r2SCAN+SOC run on BaS₃O₉ in P2₁, No. 4, hole carriers (remark: The holes are so heavy that they may hop rather than move in bands, which the calculation assumes) finished: Seebeck coefficient at 900 K (doping 1e+18 per cm³) = 807 μV/K, Seebeck coefficient at 900 K (doping 1e+19 per cm³) = 608 μV/K, Seebeck coefficient at 900 K (doping 1e+20 per cm³) = 409 μV/K, Seebeck coefficient at 900 K (doping 1e+21 per cm³) = 205 μV/K
r2SCAN meta-GGA run on ScCrN2 in R-3m finished: volume = 10.0 Å³/atom
r2SCAN+rVV10 run on InGeSe₃ in P3̄1m, No. 162 finished: mean Bader basin volume (In) = 17.3 Å³, mean Bader basin volume (Ge) = 16.3 Å³, mean Bader basin volume (Se) = 31.5 Å³
r2SCAN+rVV10 run on TeOF₂ in Pca2₁, No. 29 finished: electrons per atom (filled shells, Te 5s) = 1.5, band centre from the valence band top (filled shells, Te 5s) = -7.74 eV, electrons per atom (filled shells, Te 5p) = 1.7, band centre from the valence band top (filled shells, Te 5p) = -4.45 eV, electrons per atom (filled shells, O 2p) = 5.0, band centre from the valence band top (filled shells, O 2p) = -2.49 eV
HSE06 hybrid DFT run on Na3ClF2 in P-3m1 finished: lowest optical phonon at the zone centre (negative if imaginary) = 102.0 cm⁻¹
r2SCAN+rVV10 with HSE06 band edges run on orthorhombic W₂C (010)/α-Mg₃Sb₂ (0001) (remark: this method failed a lab check: a barrier's change between two metals on one substrate) finished: electron barrier = 0.125 eV, hole barrier = 0.393 eV
r2SCAN meta-GGA run on HfCu2P2 in P-3m1 finished: formation energy = -0.71 eV/atom
r2SCAN+rVV10 with HSE06 band edges run on Pm-3n Nb3Ge(100) on Fm-3m CaO(100) (remark: this method failed a lab check: a barrier's change between two metals on one substrate) finished: electron barrier = 1.77 eV, hole barrier = 3.55 eV
r2SCAN meta-GGA run on o-P₂O₅ finished: field gradient Vzz (P) = -6.43 ×10²¹ V/m², field gradient's asymmetry (P) = 0.25
AM05 run on AlSiCN in P3m1, No. 156, -0.8% uniaxial strain along [11-20] finished: energy relative to the unstrained cell = 0.871 meV/atom, uniaxial stress, positive in tension = -3.231 GPa
HSE06 hybrid DFT run on Pt2Mo-type MoNi₂ in Immm, No. 71 finished: density of states within about 0.4 eV of the Fermi level = 0.464 states/eV per atom, shear modulus (Hill average) = 109.0 GPa, Young's modulus (Hill average) = 287.0 GPa, Poisson's ratio (Hill average) = 0.316, longitudinal speed of sound in a polycrystal = 6.387 km/s, transverse speed of sound in a polycrystal = 3.312 km/s
r2SCAN+U and HSE06 run on Ca2YMoO6 in P21/c finished: highest polar longitudinal frequency = 753 cm-1
HSE06 hybrid DFT run on CsCrTiF₆ in C2, No. 5 finished: sizes of the largest moments within atomic spheres (Cr) = 3.14 μB, sizes of the largest moments within atomic spheres (Ti) = 0.71 μB
r2SCAN meta-GGA run on Rh₃Si₂ in P3̄m1, No. 164 finished: resistivity times mean free path along worst axis = 18.4 ×10⁻¹⁶ Ω m²
GGA-PBEsol run on GaVO₄ in F4̄3m, No. 216 finished: static dielectric constant = 4.9
r2SCAN+rVV10 with HSE06 band edges run on orthorhombic YGe₃ (010)/cubic CaS (100) (remark: this method failed a lab check: a barrier's change between two metals on one substrate) finished: electron barrier = 0.369 eV, hole barrier = 3.03 eV